Computed values

compound & symmetry & system & method & remark & Seebeck coefficient S at T = 900 K and doping concentration 1e+18 cm⁻³ [uV/K] & Seebeck coefficient S at T = 900 K and doping concentration 1e+19 cm⁻³ [uV/K] & Seebeck coefficient S at T = 900 K and doping concentration 1e+20 cm⁻³ [uV/K] & Seebeck coefficient S at T = 900 K and doping concentration 1e+21 cm⁻³ [uV/K] \\
\hline
InAgSeS & Cc & hole carriers & r2SCAN + SOC & The undoped crystal's own electrons and holes change the coefficient by 10 μV/K or more up to 10¹⁹ per cm³ at 900 K, and the second set's often at heavier doping and lower temperature too. Those values, of which some even have their sign reversed, hang on the gap, and on giving electrons and holes the same relaxation time. r2SCAN usually makes a gap too narrow. HSE06 gives these bands a gap of 1.22 eV & -18 & 486 & 323 & 158 \\
RhBa₄SbO₈ & Cmmm & n-type carriers & r2SCAN + SOC & The undoped crystal's own electrons and holes change the coefficient by 10 μV/K or more up to 10¹⁹ per cm³ at 600 K and up to 10¹⁹ at 900 K, and the second set's often at heavier doping and lower temperature too. Those values hang on the gap, and on giving electrons and holes the same relaxation time. r2SCAN usually makes a gap too narrow. HSE06 gives these bands a gap of 1.84 eV & -297 & -305 & -255 & -77 \\
Mg2HgZnS4 & I-42m & holes & HSE06 + SOC & - & 778 & 579 & 382 & 194 \\
Ca2Ti2SnO8 & C2/m & electrons & r2SCAN + SOC & - & -796 & -598 & -400 & -202 \\